Simulation summary

* gamma-TiH (space group P42/mmc): DFT-PBEsol volume of the unit cell 38.68 Å³, number of atoms in the cell 4
* W2Nb (space group Fmmm): DFT-PBE unit cell volume (12 atoms) 200.0 Å³
* CuAg₇In₂₄As₁₆Se₁₆ (space group P4̄2m): HSEsol volume of the conventional unit cell 1748 Å³, number of atoms in the cell 64
* cubic SrF₂: DFT (r2SCAN) unit-cell volume 194.1 Å³, number of formula units Z 4, volume per atom 16.18 Å³